DFT results

* TaIrO₄ (Imma): DFT (r2SCAN) unit-cell volume 266.2 Å³, number of formula units Z 4
* SnIrNb₆ (Pm3̄): r2SCAN+SOC unit-cell volume 142.4 Å³, number of atoms in the cell 8, volume per atom 17.80 Å³
* GaZn₃Ag₈Li₄ (Pm3̄m): SevenNet-0 (machine-learned potential) unit-cell volume 257.0 Å³, number of formula units Z 1
* Mo₄CrO₁₅ (Cm): r2SCAN+rVV10 unit-cell volume 1049 Å³, number of formula units Z 4, volume per atom 13.11 Å³
* HgZnSe₂ (Cm): hybrid DFT (HSE06) unit-cell volume 418.9 Å³, number of formula units Z 4
* Al₁₀WNb (P312): DFT (PBE) unit-cell volume (Z = 1) 191.0 Å³, volume per atom 15.92 Å³
* ZrHfFeS₅ (P2/c): r2SCAN+rVV10 unit-cell volume 690.2 Å³, number of formula units Z 4, volume per atom 21.57 Å³
* cubic K₂TeCl₆: DFT-LDA unit-cell volume (36 atoms) 943.7 Å³
* MgTlLiTe₂ (I4̄m2): DFT (r2SCAN) unit-cell volume 302.7 Å³, number of atoms in the cell 10
* Al₃Cu₂ (P3̄m1): SevenNet-0 (machine-learned potential) unit-cell volume (5 atoms) 74.51 Å³, volume per atom 14.90 Å³
* Pt₂NbS₃Te₃ (Cm): r2SCAN+rVV10 unit-cell volume 431.7 Å³, number of atoms in the cell 18, volume per atom 23.98 Å³
* Zn₃IrHf₄ (Pmmm): DFT (r2SCAN) unit-cell volume 140.7 Å³, number of atoms in the cell 8
* AlTi (Pnma): PET-OMAD-S (machine-learned potential) unit-cell volume 127.0 Å³, number of formula units Z 4
* BiPbKTeO₆ (P2): DFT (r2SCAN) unit-cell volume 299.6 Å³, number of atoms in the cell 20
* W₂CaO₆ (P3̄1m): PET-OMAD-S (machine-learned potential) unit-cell volume (9 atoms) 115.7 Å³, volume per atom 12.85 Å³
* SnPbS₂ (R3m): DFT-LDA unit-cell volume (hexagonal axes, Z = 3) 294.2 Å³